| Compound | Space group | System | Functional | Remark | Result |
|---|---|---|---|---|---|
| tetragonal SrNi2S3 | P4_12_12 | - | r²SCAN | - | 3d orbital population per Ni atom (occupied states) 8.7; occupied Ni 3d band centre relative to the VBM -1.60 eV; 3p orbital population per S atom (occupied states) 4.8; occupied S 3p band centre relative to the VBM -3.57 eV |
| tetragonal In2BiSb | P-4m2 | - | GAM | - | ΔE_mix vs. F-43m InSb and F-43m InBi 7.994 meV/atom |
| tetragonal CuAlBr4 | P-42c | hole transport | r2SCAN + SOC | The holes are so heavy that they may hop rather than move in bands, which the calculation assumes | maximum S²σ/τ at 600 K 7.7 ×10¹⁰ W/(m K² s); maximum S²σ/τ at 900 K 7.3 ×10¹⁰ W/(m K² s) |
| hexagonal Ce3MnGaS7 | P6_3 | - | r²SCAN | - | net magnetic moment μ 0.00 μB per atom |
| monoclinic CaLaO2(O2) | Cm | - | r²SCAN | without LO-TO splitting | maximum zone-center phonon frequency (no LO-TO splitting) 1137 cm^-1 |
| monoclinic ZrO2 | P2_1/c | fluorine-fluorine pair (F_i–F_i) | HSE06 | - | spin magnetic moment in the -2 charge state 0 μ_B |
| monoclinic BaBiO3 | C2/m | -1.5% axial strain in the [001] direction | r²SCAN | - | calculated minimum direct band gap 1.237 eV |
| glassy 70.1SiO₂-14.9Al₂O₃-11.7La₂O₃-3.2B₂O₃ (mol%) | - | - | r2SCAN+rVV10 | a learned potential made the glass; this method failed its lab check; its conductivities tend to be low | Allen–Feldman thermal conductivity κAF at 300 K 0.749 W/m·K; thermal diffusivity D at T = 300 K 0.396 mm²/s |
| CoAl6Si2 | P-62m | (11-20) surface, ending in 2 Al over CoSi2 and, on the other side, ending in Al over 2 Al, Al and CoSi2 | r²SCAN | - | mean specific surface energy 1.25 J m⁻²; directionally averaged mean tensile surface stress f 1.5 N/m |
| trigonal InAl4BP6 | P3m1 | - | r²SCAN | - | lowest optical-branch frequency at the BZ center (negative for an imaginary mode) 49.72 cm^-1 |
| hexagonal Mg6CuGa2 | P-62m | - | r²SCAN | - | C33 68.25 GPa; C44 29.08 GPa; ν (Hill average) 0.261; longitudinal sound speed in the polycrystalline material 5.272 km/s; transverse sound velocity vt of the polycrystalline aggregate 3.000 km/s; θD from elastic constants 372.6 K |
| tetragonal TiNiCo5 | P4/mmm | - | PBEsol | - | net magnetic moment μ 1.03 μB per atom |
| FeB on ZnO(000-1) | - | - | r2SCAN with HSE06 band edges | this method failed its lab check | n-SBH 0.09 eV; p-SBH 2.41 eV |
| rhombohedral BiAsTeSe2 | R3m | mobile electrons | HSE06 + SOC | - | thermoelectric power at 300 K and a carrier density of 1e+18 cm⁻³ -215 uV/K; thermoelectric power at 300 K and a carrier density of 1e+19 cm⁻³ -85 uV/K; thermoelectric power at 300 K and a carrier density of 1e+20 cm⁻³ -53 uV/K |
| tetragonal CrRh4IrGa2 | P4/mmm | - | r²SCAN | - | Bader partial charge averaged over Cr sites 0.98 e; Bader partial charge averaged over Rh sites -0.43 e; Bader partial charge averaged over Ir sites -0.41 e; Bader partial charge averaged over Ga sites 0.58 e |
| rhombohedral VFe11Si4 | R-3m | - | r²SCAN | - | Bader partial charge averaged over V sites 1.01 e; Bader partial charge averaged over Fe sites -0.04 e; Bader partial charge averaged over Si sites -0.16 e |
| cherepanovite (RhAs) | - | - | r²SCAN | - | superconducting gap parameter Δ 0.083 meV; London penetration depth λL 75 nm; coherence length ξ 660 nm; electronic heat capacity coefficient renormalised by electron-phonon coupling 2.9 mJ/(K² mol of formula units); sum of the spin-up and spin-down DOS at the Fermi energy 0.42 per eV per atom; plasma frequency ωp 3.2 eV |
| triclinic Sr4Hf3SnO12 | P-1 | strontium vacancy defect, 2i site at (0.5, 0.03, 0.25) | r2SCAN with HSE06 band edges | further charges may be stable | emission FWHM at 300 K for electron capture in charge state -1 0.66 eV |
| monoclinic Ba3Au8Zn3 | C2/m | - | r²SCAN | - | closest Au–Zn contact distance 2.56 Å; closest Ba–Au contact distance 3.17 Å |
| Ti3Ag2Ga | P4/mmm | - | PET-OMAD-S (machine-learned potential) | - | lowest optical-branch frequency at the BZ center (negative for an imaginary mode) 74.80 cm^-1 |
| Ca8MgCu2 | C2/m | - | r²SCAN | - | real relative permittivity (n² − k²) at 633 nm -9.9; absorptive part ε2 of the complex permittivity for 633 nm light 6.2 |
| tetragonal Sr2MgIn7 | P-4m2 | - | r²SCAN | - | reflectance at 450 nm 64 %; reflectance at 550 nm 59 %; reflectance at 633 nm 62 %; reflectance at 650 nm 62 % |
| rhombohedral BaPtCuZn | R3m | - | r²SCAN | - | Bader volume averaged over Ba sites 29.2 Å3; Bader volume averaged over Pt sites 27.4 Å3; Bader volume averaged over Cu sites 18.3 Å3; Bader volume averaged over Zn sites 17.2 Å3 |
| Cu2ZnSiS4 | Pmn21 | - | r²SCAN | - | NLO coefficient d_powder 4.66 pm/V; largest nonlinear optical coefficient d with fundamental and second harmonic polarised in the same direction 9.25 pm/V; Miller's delta 0.025 pm/V |